According to r2SCAN, RhCoSrP₂ [I4̄m2, #119] has a per-atom electron population of the occupied Co(3d) states of 7.9, a centroid of the occupied Co 3d PDOS (EF = 0) of -2.41 eV, a per-atom electron population of the occupied Rh(4d) states of 8.4, a centroid of the occupied Rh 4d PDOS (EF = 0) of -3.85 eV, a per-atom electron population of the occupied P(3p) states of 3.9 and a centroid of the occupied P 3p PDOS (EF = 0) of -4.38 eV.
According to r2SCAN, Pa₂MnMgO₈ [C2, #5] has a per-atom electron population of the occupied O(2p) states of 4.8 and an occupied O 2p band center relative to the valence band maximum of -2.35 eV.
According to r2SCAN, Hf₃InN₂ [P6₃/mmc, #194] has a per-atom electron population of the occupied In(5s) states of 1.1, a centroid of the occupied In 5s PDOS (EF = 0) of -5.74 eV, a per-atom electron population of the occupied In(5p) states of 2.2, a centroid of the occupied In 5p PDOS (EF = 0) of -3.00 eV, a per-atom electron population of the occupied Hf(5d) states of 2.6 and a centroid of the occupied Hf 5d PDOS (EF = 0) of -3.21 eV.
According to r2SCAN, Zr2SiAsS2 [P-4m2] has a per-atom electron population of the occupied Zr(4d) states of 3.0, a per-atom electron population of the occupied Si(3p) states of 2.7, a per-atom electron population of the occupied As(4s) states of 1.5, a centroid of the occupied As 4s PDOS (EF = 0) of -12.42 eV, a per-atom electron population of the occupied As(4p) states of 3.5 and a centroid of the occupied As 4p PDOS (EF = 0) of -5.10 eV.